Formula  Symmetry  Theory  Result
CdAl4As4Se  R3m  r2SCAN  powder d 25.2 pm/V; largest d with pump and harmonic polarised alike 37.7 pm/V; Miller ratio 0.076 pm/V
Cu2GaAlS4  I-4  r2SCAN  powder d 2.89 pm/V; largest d with pump and harmonic polarised alike 3.94 pm/V; Miller ratio 0.016 pm/V
ZnIn2SeS3  P1  r2SCAN  powder d 19.4 pm/V; largest d with pump and harmonic polarised alike 29.7 pm/V; Miller ratio 0.163 pm/V
Sr(OH)2·H2O  Pmc2_1  r2SCAN  powder d 0.35 pm/V; largest d with pump and harmonic polarised alike 0.50 pm/V; Miller ratio 0.083 pm/V
Sr2Al2SiO7  P21  r2SCAN  powder d 0.21 pm/V; largest d with pump and harmonic polarised alike 0.34 pm/V; Miller ratio 0.037 pm/V
Ag2CdSiTeS3  Cm  r2SCAN  powder d 21.1 pm/V; largest d with pump and harmonic polarised alike 48.0 pm/V; Miller ratio 0.115 pm/V
SrTa4O11  P6_322  r2SCAN  powder d 0.00 pm/V; largest d with pump and harmonic polarised alike 0.00 pm/V
15R-ZnS  -  r2SCAN  powder d 5.63 pm/V; largest d with pump and harmonic polarised alike 11.3 pm/V; Miller ratio 0.066 pm/V